Computed values

C₁₆H₁₃BF₂O₃ (P-1) by HSE06 hybrid DFT → calculated band gap 2.47 eV
Sr₂NbN₃ (Cmc2₁) by r2SCAN meta-GGA → static dielectric constant 11.4
TaMoB₂ (Amm2) by r2SCAN meta-GGA → electrons per atom (filled shells, Ta 5d) 3.9, band centre from the Fermi level (filled shells, Ta 5d) -3.91 eV, electrons per atom (filled shells, Mo 4d) 5.2, band centre from the Fermi level (filled shells, Mo 4d) -3.68 eV, electrons per atom (filled shells, B 2p) 2.5, band centre from the Fermi level (filled shells, B 2p) -5.30 eV
CaLaPd2As2 (P-3m1) by MGGAC (remark: doubtful: the average over energy may be far from the value at the Fermi level itself, and can even change the other way) → density of states within about 0.2 eV of the Fermi level 0.232 states/eV per atom
Ti₂Cr₂AlC₃ MAX phase by r2SCAN meta-GGA → density of states within about 0.4 eV of the Fermi level 0.406 states/eV per atom, spin polarisation near the Fermi level 27.23 %, largest spin moment on one atom 1.924 μB
Pnma HfSi(210) on R-3m Sr3P2O8(01-15) by r2SCAN+rVV10 → shortest distance across 1.99 Å, interface dipole 1.04 eV
PdCu2Ag (Cmmm) by r2SCAN meta-GGA → field gradient Vzz (Pd) -3.18 ×10²¹ V/m², field gradient's asymmetry (Pd) 0.76, quadrupole coupling size (Pd) 50.8 MHz, highest NQR line (Pd) 14.0 MHz, field gradient Vzz (Cu) -1.55 ×10²¹ V/m², field gradient's asymmetry (Cu) 0.75
InAl2NP2 (P3m1) by EV93 → calculated band gap 0.49 eV
lithium niobite (LiNbO₂) by r2SCAN meta-GGA → band edge's slope at 300 K (valence edge at a fixed lattice) 0.06 meV/K, band edge's zero point shift (valence edge at a fixed lattice) 66 meV, band edge's shift at 300 K (valence edge at a fixed lattice) 73 meV
kosmochlor (NaCrSi₂O₆) by r2SCAN+rVV10 → net magnetic moment 0.30 μB per atom
CuMnSbS₄ (Imma) by r2SCAN meta-GGA → vibrational free energy (50 K) 34 meV/atom, vibrational free energy (100 K) 31 meV/atom, vibrational free energy (200 K) 13 meV/atom, vibrational free energy (298 K) -14 meV/atom, vibrational free energy (600 K) -142 meV/atom, vibrational free energy (1000 K) -370 meV/atom
BiMnTeO₆ (P2₁/c) by r2SCAN+U → elastic constant (C44) 60.2 GPa, elastic constant (C55) 55.7 GPa, elastic constant (C66) 70.1 GPa, elastic constant (C15) 17.5 GPa, elastic constant (C25) -29.5 GPa, elastic constant (C35) -10.0 GPa
Y8GeSb5 (I-4) by r2SCAN+rVV10 → sizes of spin moments (with spin-orbit coupling, Y) 0.26 μB, net spin moment (with spin-orbit coupling) 4.63 μB per formula unit
Hf₃GeO₈ (P-43m) by r2SCAN + SOC → valence spin splitting 1 meV, conduction spin splitting 2 meV
Rb2Ga2Sb2O7 (P-3m1) by r2SCAN meta-GGA → bulk over shear modulus 2.22, longitudinal sound speed 4.15 km/s, transverse sound speed 2.20 km/s, mean sound speed 2.46 km/s, Debye temperature 274 K, minimum lattice thermal conductivity 0.67 W/(m K)
Fe10GaB3 (Fm-3m) by r2SCAN meta-GGA → states at the Fermi level 0.41 per eV per atom